r2SCAN+U run on MnAsO4·H2O in C2/c finished: H–O nearest-neighbor distance = 0.99 Å, As–O nearest-neighbor distance = 1.68 Å, Mn–O nearest-neighbor distance = 1.91 Å
r²SCAN run on Pt5In in C2/m finished: color coordinate L* = 85, CIELAB a* = 1, CIELAB b* = 5, CIE 1976 a,b chroma = 5
r2SCAN+rVV10 with HSE06 band edges run on Mg4Te3S in Pmn2_1, tellurium on the sulfur site (TeS), in the growth that favours it most finished: defect formation energy ΔHD,q (q = +2, EF = EV) = 0.48 eV, defect formation energy ΔHD,q (q = +1, EF = EV) = -0.18 eV, defect formation energy ΔHD,q (q = 0, EF = EV) = -0.05 eV
r²SCAN run on Cs2PbCl2Br2 in I4/mmm finished: effective mass of electrons = 0.34 m₀
r2SCAN+rVV10 run on amorphous Ta0.64La0.36O2.14 (remark: a learned potential made the glass; this method failed its lab check; its conductivities tend to be low) finished: kAF (T = 300 K) = 0.649 W/mK, 300 K thermal diffusivity = 0.301 mm²/s
PBEsol run on Al5Sb3As2 in Cm, +1.5% biaxial strain in the (001) plane finished: E_strain = 3.783 meV per atom, average in-plane stress (σxx + σyy)/2 (tensile > 0) = 1.505 GPa
r2SCAN+rVV10 run on MnNb2Te6 in C2/m, (20-1) surface, ending in Te over 2 Te finished: vacuum work function = 5.15 eV
r²SCAN run on Hf3GeN2 in P6_3/mmc finished: EFG Vzz (Ge) = -17.7 ×10²¹ V/m², Ge-site field-gradient asymmetry parameter = 0.00, modulus of the germanium nuclear quadrupole coupling e²Qq/h = 84.0 MHz, highest zero-field quadrupole resonance frequency of the Ge nuclei = 14.0 MHz, EFG Vzz (N) = -0.21 ×10²¹ V/m², N-site field-gradient asymmetry parameter = 0.00
r²SCAN run on Nb3GaC2 in P6_3/mmc finished: plasma frequency = 2.46 eV, √⟨v_F²⟩ = 3.38 ×10⁵ m/s, electrical resistivity times electron MFP = 30.3 ×10⁻¹⁶ Ω m², minimum plasma frequency = 1.90 eV, maximum plasma energy ħω_p = 2.70 eV, ρ × λ (best axis) = 25.2 ×10⁻¹⁶ Ω m²
r²SCAN run on Sr2Pd4Zn3In in P-4m2 finished: plasma frequency = 4.49 eV, √⟨v_F²⟩ = 6.42 ×10⁵ m/s, electrical resistivity times electron MFP = 17.0 ×10⁻¹⁶ Ω m², minimum plasma frequency = 3.92 eV, maximum plasma energy ħω_p = 4.76 eV, ρ × λ (best axis) = 15.2 ×10⁻¹⁶ Ω m²
r2SCAN+rVV10 run on zinc hydroxide in P2_12_12_1 finished: total magnetic moment per atom = 0.00 Bohr magnetons per atom
r²SCAN run on C15 HoRh2 finished: EFG Vzz (Ho) = 0.00 ×10²¹ V/m², EFG Vzz (Rh) = -5.68 ×10²¹ V/m², Rh-site field-gradient asymmetry parameter = 0.00
r²SCAN run on MnNiPd3 in Cmcm finished: average volume of manganese atoms by Bader partitioning = 10.4 Å3, average volume of nickel atoms by Bader partitioning = 11.6 Å3, average volume of palladium atoms by Bader partitioning = 16.0 Å3
r²SCAN run on Y2MgRh2 in Immm finished: mean atomic volume = 20.8 Å3/atom
r²SCAN run on Hf3ZrNi4Ga2Sb2 in C2, -1.2% uniaxial strain along [001] finished: E_strain = 1.907 meV per atom, longitudinal stress in uniaxial tension (+) or compression (−) = -2.801 GPa
r2SCAN+rVV10 run on GeSb4Se4 in P-3m1 finished: Ge-site field-gradient asymmetry parameter = 0.00